formula  symmetry  functional  result
Y2Pt4AuGe3 (yttrium platinum gold germanide)  P-4m2  r²SCAN  average Bader charge of Y 1.86 e; average Bader charge of Pt -1.02 e; average Bader charge of Au -0.51 e; average Bader charge of Ge 0.29 e
Bi1 O6 P2  Cmcm  r²SCAN  average Bader charge of Bi 1.55 e; average Bader charge of P 3.88 e; average Bader charge of O -1.55 e